Calculated properties

r2SCAN+rVV10 run on orthorhombic Li6 Mg1 Te4 (Cmcm, no. 63) finished: unit-cell volume (Z = 4) = 1102 Å³
PBEsol run on trigonal Cr2 Mo1 N4 W1 (P3m1, no. 156) (remark: doubtful) finished: unit-cell volume = 143.5 Å³, number of atoms in the cell = 16, volume per atom = 8.966 Å³
r2SCAN run on trigonal Sb2 Sr1 Zn2 (P-3m1, no. 164) finished: unit-cell volume = 136.3 Å³, number of atoms in the cell = 5, volume per atom = 27.27 Å³
r2SCAN run on cubic Co2 V1 Zn1 (Fm-3m, no. 225) finished: unit-cell volume = 186.4 Å³, number of atoms in the cell = 16
PET-OMAD-S (machine-learned potential) run on BaAlCuAs2 (I-4m2) finished: unit-cell volume = 214.6 Å³, number of formula units Z = 2
HSE06+D3 run on tetragonal In2 Si1 Te1 (I-42d, no. 122) finished: unit-cell volume = 488.0 Å³, number of atoms in the cell = 16, volume per atom = 30.50 Å³
PBEsol run on LaNi3 (R-3m) finished: unit-cell volume (hexagonal axes, Z = 9) = 526.7 Å³
LDA run on vacancy-ordered double perovskite caesium hexachloroplumbate(IV) (Fm-3m, no. 225) finished: unit-cell volume = 1024 Å³, number of atoms in the cell = 36
r2SCAN run on cubic As1 F6 Na1 Tl2 (Fm-3m, no. 225) finished: unit-cell volume = 643.2 Å³, number of atoms in the cell = 40
r2SCAN run on tetragonal N8 Sc5 Ti1 Zr2 (I4/mmm, no. 139) finished: unit-cell volume = 360.6 Å³, number of atoms in the cell = 32
r2SCAN-L run on TaPt2Ni (I-4m2) finished: unit-cell volume (8 atoms) = 118.4 Å³, volume per atom = 14.80 Å³
r2SCAN run on tetragonal Ru4 Sn6 Y1 (I-42m, no. 121) finished: unit-cell volume = 462.0 Å³, number of atoms in the cell = 22, volume per atom = 21.00 Å³
r2SCAN run on orthorhombic Hf1 S4 Ti1 (Cmmm, no. 65) finished: unit-cell volume = 253.0 Å³, number of formula units Z = 2
PET-OMat-S+D3(BJ) (machine-learned potential) run on monoclinic S2 Sb1 (C2/m, no. 12) finished: unit-cell volume = 268.3 Å³, number of atoms in the cell = 12, volume per atom = 22.36 Å³
r2SCAN run on tetragonal Ag1 Cl6 Na1 Pd1 (P4_2nm, no. 102) finished: unit-cell volume (18 atoms) = 428.2 Å³
r2SCAN run on monoclinic Ge2 S3 Se1 Sr2 (P2_1, no. 4) finished: unit-cell volume = 395.7 Å³, number of formula units Z = 2
r2SCAN run on Ti3WGa2 (P4/mmm) finished: unit-cell volume (Z = 1) = 94.68 Å³, volume per atom = 15.78 Å³
r2SCAN run on tetragonal BST 50/50 (P4/mmm, no. 123) finished: unit-cell volume = 123.8 Å³, number of atoms in the cell = 10, volume per atom = 12.38 Å³
r2SCAN run on ZrW2VC4 (C2/m) finished: unit-cell volume (16 atoms) = 171.4 Å³
PET-OMat-S (machine-learned potential) run on hcp lutecium finished: unit-cell volume = 59.02 Å³, number of atoms in the cell = 2, volume per atom = 29.51 Å³
r2SCAN+D3(BJ)-ATM run on orthorhombic B4 Zr3 (Immm, no. 71) finished: unit-cell volume = 168.4 Å³, number of formula units Z = 2
PBE run on rhombohedral Be1 Se2 Sn1 (R-3m, no. 166) finished: unit-cell volume (hexagonal axes, Z = 3) = 255.8 Å³
r2SCAN run on tetragonal Si1 Te31 Zn32 (P-4m2, no. 115) finished: unit-cell volume (Z = 1) = 1813 Å³
r2SCAN run on orthorhombic Ag1 Au1 Ba4 O6 (Cmcm, no. 63) finished: unit-cell volume = 880.3 Å³, number of formula units Z = 4